compound & space group & method & remark & magnetic moment [μB/formula unit] \\
\hline
Fe4LaSb12 & Im-3, #204 & AM05 & - & 0.73 \\
Fe5Si & Immm & DFT (r2SCAN) & - & 12.22 \\
UCuNS & P4/nmm, #129 & DFT (r2SCAN) & the magnetic order is undecided & 0.00 \\
Pt3Fe3Sb2As & P-6, #174 & r2SCAN+rVV10 & another spin order may be lower & 8.49 \\
BiLiSe2 & Fd-3m, #227 & DFT (r2SCAN) & - & 0.00 \\
BaPbC2O6 & P-1, #2 & r2SCAN+rVV10 & - & 0.00 \\
ZrScCaN3 & P3m1, #156 & DFT (r2SCAN) & - & 0.00 \\
VSeBr & I-4m2 & DFT (r2SCAN) & the magnetic order is undecided & 0.00 \\